cubic Bi2Mg6N in No. 225, (111) slab, 20.8 Å film by DFT (r2SCAN) → specific surface energy 0.50 J m⁻²
trigonal Ti3C in No. 164, (01-17) slab by DFT-PBEsol → specific surface energy 2.02 J m⁻²
triclinic Ga5Rh3 in No. 2, (001) slab, terminated by Ga over Rh by DFT (r2SCAN) → specific surface energy 1.56 J m⁻²
tetragonal AlW4 in No. 87, (130) slab by DFT (r2SCAN) → specific surface energy 3.39 J m⁻²
tetragonal TiHoSi in No. 129, (001) slab by DFT (r2SCAN) → specific surface energy 0.87 J m⁻²
orthorhombic Cu2Mn in No. 67, (100) slab by DFT (r2SCAN) → specific surface energy 1.67 J m⁻²
orthorhombic Cd2PdSr in No. 63, (170) slab by DFT (r2SCAN) → specific surface energy 0.75 J m⁻²
Tc2Ge in I4/mmm, (110) surface by DFT (r2SCAN) → specific surface energy 1.79 J m⁻²
trigonal Ta3HfC2 in No. 164, (0001) slab by DFT (r2SCAN) → specific surface energy 2.73 J m⁻²
Cd3ZnSe4 in P-43m, (310) surface by r²SCAN+rVV10 (remark: perhaps lowered by a distortion) → specific surface energy 0.62 J m⁻²
cubic Th2Ac2O7 in No. 227, (331) slab by r²SCAN+rVV10 → specific surface energy 1.16 J m⁻²
Sc3Ni2Si3 in Cmcm, (001) surface, no spin by r²SCAN+rVV10 → specific surface energy 1.80 J m⁻²